{"compound": "Fe2P2O7", "space_group": "C2/m", "method": "rev-vdW-DF2", "remark": "doubtful: it includes the strain energy of another functional's geometry", "energy of formation [eV per atom]": -1.87}
{"compound": "Mg2AsBiO6", "space_group": "R3", "method": "MS0", "energy of formation [eV per atom]": -1.93}